[RPBE] Sr₃Zr₃Sn₂C₂ [#115]: volume of the unit cell = 243.2 Å³, number of formula units Z = 1
[r2SCAN] Pd₁₃As₂ [#2]: volume of the conventional unit cell (15 atoms) = 227.6 Å³